1. Ba2HgTe2 (space group P4/nmm, No. 129): r²SCAN+rVV10 magnetic moment 0.00 μB/formula unit
2. HfW2 (space group I4/mmm, No. 139): DFT-r2SCAN magnetic moment 0.00 μB/formula unit